Simulation summary

compound	space group	case	theory	remark	result
RbLiNpSe3	P21/m	-	r²SCAN+rVV10	-	magnetization M 0.00 μB/atom
Hg4SnSe5	R-3m	-	MACE-MPA-0 (machine-learned potential)	-	E_f -0.15 eV per atom
Sr3Mn2TiO9	P-3m1	T = 300 K	r²SCAN+U	-	lattice thermal conductivity along the a axis 8.2 W/m·K; lattice thermal conductivity along the b axis 8.2 W/m·K; LTC along the c-axis 7.7 W/m·K
Sr6YSc(BO3)6	R-3	-	DFT-r2SCAN	-	electron Fröhlich parameter αe 6.03; mean polar LO phonon energy 56 meV
Rb2Ba3Cu2Sb2S10	C2/m	-	r²SCAN+rVV10	-	Pugh ratio (K/G) 2.06; longitudinal sound velocity 3.65 km s⁻¹; vt 1.98 km s⁻¹; average acoustic velocity 2.21 km s⁻¹; θ_Debye 224 K; glass limit of κ_lat 0.49 W/m·K
Sr2Pt3Ga5	Ibam	-	DFT-r2SCAN	-	calculated E_gap with SO coupling 0.00 eV
Al6Ge5	R-3c	T = 600 K	DFT-r2SCAN	-	cubic-to-harmonic force ratio in percent at classical thermal displacements 30; four-phonon scattering as a percentage of all scattering of heat-carrying phonons 17; percentage of lattice thermal conductivity from wave-like tunnelling 11
BaTe2	C2/c	-	r²SCAN+rVV10	-	Pugh ratio (K/G) 2.48; longitudinal sound velocity 2.83 km s⁻¹; vt 1.45 km s⁻¹; average acoustic velocity 1.62 km s⁻¹; θ_Debye 141 K; glass limit of κ_lat 0.27 W/m·K
Ca2FeCrO5	Pnma	-	r²SCAN+U	-	electron band mass 12.00 mₑ
Sr2MnN3	P-1	-	DFT-r2SCAN	-	highest phonon frequency ω_max 838 cm^-1; centroid of the phonon DOS 326 cm^-1; ΘD from the first moment of the phonon DOS 626 K; max. phononic bandgap width 76 cm^-1; zero-point vibrational energy 60.7 meV atom⁻¹; specific heat capacity at constant volume cV (T = 298 K) 0.435 kJ/(kg K)
Sb2SSe2	C2/m	-	rVV10	-	mean shortest distance from Sb to any other atom 2.670 angstrom
PuAm6O12	R-3	-	r²SCAN+U	-	μ0M 1.23 T; degree of spin polarisation at the Fermi energy 100 %
Ba8Rh3S	R-3m	-	r²SCAN+rVV10	-	interstitial electron count per f.u. 0.28
BaErAgS3	C2/m	-	DFT-r2SCAN	-	static dielectric constant 16.4
LuAlNb2O8	Cm	-	DFT-r2SCAN	doubtful	hole effective mass mh* harmonically averaged over directions 5.044 mₑ
SrPtO3	P63mc	-	DFT-r2SCAN	-	platinum 5d occupation number per atom 7.6; DOS-weighted average of E − E_VBM over occupied Pt 5d states -4.07 eV; oxygen 2p occupation number per atom 5.0; DOS-weighted average of E − E_VBM over occupied O 2p states -3.54 eV
manganese tetrathiomolybdate	P2/m	-	DFT-r2SCAN	-	density of states N(E) averaged over approximately EF ± 0.4 eV 0.417 states/eV per atom; DOS spin polarization near EF 42.08 %; largest local magnetic moment (spin contribution) 3.386 μB
TiRhAl	P63/mmc	-	DFT-r2SCAN	-	titanium 3d occupation number per atom 2.9; occupied Ti 3d band centre relative to EF -1.87 eV; rhodium 4d occupation number per atom 8.4; occupied Rh 4d band centre relative to EF -3.01 eV; aluminum 3p occupation number per atom 2.3; occupied Al 3p band centre relative to EF -3.22 eV
β-In0.25Al0.75GaO3/β-AlGaO3 (substrate: β-In0.25Al0.75GaO3(−201))	-	-	a dielectric-dependent hybrid + SOC	this method failed a lab check: barrier for holes	hole barrier from the first layer into the second layer 0.229 eV
Se-Te-Ge-Si glass (25 at.% Te, 24 at.% Ge and 10 at.% Si, balance Se)	-	-	r²SCAN+rVV10	a learned potential made the glass; this method failed its lab check; its conductivities tend to be low	κ at 300 K in the Allen-Feldman model 0.140 W/m·K; thermal diffusivity κ/(ρc) at 300 K 0.114 mm²/s
WNiB	P-62m	-	DFT-r2SCAN	-	magnetization M 0.00 μB/atom
4H-niobium diselenide	-	-	r²SCAN+rVV10	without LO-TO splitting	maximum zone-center phonon frequency (no LO-TO splitting) 309 cm^-1
Ag5Cu4	C2/m	Pt substituting for Ag (site 2 of 3), 1 in 20	r²SCAN+rVV10	doubtful: it includes the strain energy of another functional's geometry	energy of substitution -0.46 eV
SrYNpO6	P-31c	-	DFT-r2SCAN	-	NN Np–O separation 2.01 angstrom; NN Y–O separation 2.26 angstrom; NN Sr–O separation 2.57 angstrom